Simulation summary

Calculations on ZrMoN2 (Pnma, No. 62) with DFT-HSE06 yield a phonon MFP at 50% of cumulative κL at 300 K from the HSE06 Boltzmann transport equation of 17.3 nm and a four-phonon scattering fraction for heat-carrying phonons at 300 K (BTE, HSE06) of 5.1 %.